Within r2SCAN+DMFT at 600 K, tetragonal Ca2 O4 V1 (I4/mmm) (double counting: following, kelvin: 600) is found to have a smaller of the magnetic-ion shares of the valence and conduction band edge states in DMFT, taken as 0 when no gap exists or a wide band sets it of 0.00 %.

Within r2SCAN+rVV10, tetragonal As1 K1 Mg1 (P4/nmm) is found to have a vibrational contribution to the free energy at 50 K of 30 meV/atom, a vibrational contribution to the free energy at 100 K of 26 meV/atom, a vibrational contribution to the free energy at 200 K of 6 meV/atom, a vibrational contribution to the free energy at 298 K of -25 meV/atom, a vibrational contribution to the free energy at 600 K of -162 meV/atom and a vibrational contribution to the free energy at 1000 K of -403 meV/atom.

Within r2SCAN meta-GGA, hexagonal As2 Ir1 Sc6 (P-62m) is found to have a principal component of the electric field gradient at the arsenic site of 0.26 ×10²¹ V/m², an As-site field-gradient asymmetry parameter of 0.00, an absolute value of eQV_zz/h at the arsenic nucleus of 1.95 MHz and a frequency of the uppermost As NQR line of 0.973 MHz.

Within r2SCAN meta-GGA, hexagonal Ca1 In2 Pd3 (P6_3/mmc) is found to have a root-mean-square displacement of Ca along one axis at 298 K of 0.097 Å, a root-mean-square displacement of Pd along one axis at 298 K of 0.098 Å and a root-mean-square displacement of In along one axis at 298 K of 0.093 Å.